| Crystal | Space group | Functional | S<sub>vib</sub>(50 K) [J/(mol K)] | S<sub>vib</sub>(100 K) [J/(mol K)] | S<sub>vib</sub>(200 K) [J/(mol K)] | S<sub>vib</sub>(298 K) [J/(mol K)] | S<sub>vib</sub>(600 K) [J/(mol K)] | S<sub>vib</sub>(1000 K) [J/(mol K)] |
|---|---|---|---|---|---|---|---|---|
| caesium hexachloroplumbate(IV) (Cs<sub>2</sub>PbCl<sub>6</sub>) | Fm-3m | r²SCAN+rVV10 | 77.4 | 173.7 | 305.1 | 389.7 | 542.7 | 657.0 |
| beta-copper tetraiodomercurate (Cu2HgI4) | - | r²SCAN+rVV10 | 84.0 | 172.9 | 283.5 | 351.4 | 471.8 | 560.7 |
| paraelectric tin hexathiohypodiphosphate (Sn2P2S6) | - | r²SCAN | 52 | 125 | 239 | 321 | 482 | 606 |
| bismuth ruthenium oxide Bi<sub>6</sub>RuO<sub>12</sub> | P-1 | r²SCAN | 66 | 179 | 376 | 526 | 830 | 1066 |